Computed values

We ran r2SCAN on LaNi2Si2 [I4/mmm] and found that its principal EFG component Vzz at the La site is -1.56 ×10²¹ V/m², its lanthanum electric field gradient (EFG) asymmetry parameter is 0.00, its La quadrupolar coupling constant CQ (absolute value) is 7.76 MHz, its maximum lanthanum nuclear quadrupole resonance (NQR) frequency is 1.66 MHz, its principal EFG component Vzz at the Ni site is 0.33 ×10²¹ V/m² and its nickel electric field gradient (EFG) asymmetry parameter is 0.00. When calcium germanide (Ca₃Ge₂) [#127] is calculated with r2SCAN, the principal EFG component Vzz at the Ge site is -8.30 ×10²¹ V/m², the Ge quadrupolar coupling constant CQ (absolute value) is 39.4 MHz and the maximum germanium nuclear quadrupole resonance (NQR) frequency is 6.37 MHz. We ran r²SCAN+rVV10 on SrGdAgTe₂Se [#63] and found that its principal EFG component Vzz at the Gd site is -3.14 ×10²¹ V/m², its gadolinium electric field gradient (EFG) asymmetry parameter is 0.87, its Gd quadrupolar coupling constant CQ (absolute value) is 96.4 MHz, its maximum gadolinium nuclear quadrupole resonance (NQR) frequency is 53.9 MHz, its principal EFG component Vzz at the Te site is 13.8 ×10²¹ V/m² and its tellurium electric field gradient (EFG) asymmetry parameter is 0.02. We ran r2SCAN on Hf2Ti4Ge3N3 [C2/c] and found that its principal EFG component Vzz at the Hf site is 1.07 ×10²¹ V/m², its hafnium electric field gradient (EFG) asymmetry parameter is 0.97, its Hf quadrupolar coupling constant CQ (absolute value) is 86.9 MHz and its maximum hafnium nuclear quadrupole resonance (NQR) frequency is 16.8 MHz.